Within HSE06@PBE, CaSnN₂ (space group R3̄m) is found to have a calculated energy gap of 1.15 eV.